- FrZnAs in P-6m2: DFT-PBEsol volume per atom 31 Å³/atom
- Cs3Sc3NpSe8 in #166: r²SCAN+rVV10 volume per atom 31 Å³/atom